Q: What does r2SCAN meta-GGA give for NiPd6Ti2 (No. 69)?
A: The real part of the dielectric function at 633 nm is 2.8 and the ε″(633 nm) is 29.

Task: estimate the r2SCAN meta-GGA result for Ba3Ge5 (No. 63).
Answer: real part of the dielectric function at 633 nm 9.2 and ε″(633 nm) 9.2

Task: estimate the r2SCAN meta-GGA result for IrLu2Rh (No. 225).
Answer: real part of the dielectric function at 633 nm -10 and ε″(633 nm) 11

Task: estimate the r2SCAN meta-GGA result for CoNdSi3 (No. 107).
Answer: real part of the dielectric function at 633 nm 2.1 and ε″(633 nm) 26

Task: estimate the r²SCAN+rVV10 result for 1T-tantalum disulfide.
Answer: real part of the dielectric function at 633 nm -0.97 and ε″(633 nm) 8.1

Task: estimate the r2SCAN meta-GGA result for Zr2Cu4GaAl (P-3m1).
Answer: real part of the dielectric function at 633 nm 12 and ε″(633 nm) 24

Task: estimate the r2SCAN meta-GGA result for CaLa3Zn3 (No. 65).
Answer: real part of the dielectric function at 633 nm -10 and ε″(633 nm) 21

Task: estimate the r2SCAN meta-GGA result for Ge6Pd20Sr3 (No. 225).
Answer: real part of the dielectric function at 633 nm -5.3 and ε″(633 nm) 15

Q: What does r2SCAN meta-GGA give for BaBi2Pd4 (No. 140)?
A: The real part of the dielectric function at 633 nm is 0.29 and the ε″(633 nm) is 12.

Q: What does r2SCAN meta-GGA give for AlGaIr2Ni2Ti2 (No. 115)?
A: The real part of the dielectric function at 633 nm is 9.4 and the ε″(633 nm) is 25.

Task: estimate the r2SCAN meta-GGA result for Al4ScTa2 (No. 139).
Answer: real part of the dielectric function at 633 nm 5.6 and ε″(633 nm) 18

Q: What does r2SCAN meta-GGA give for CuRh2Ta (No. 123)?
A: The real part of the dielectric function at 633 nm is 20 and the ε″(633 nm) is 36.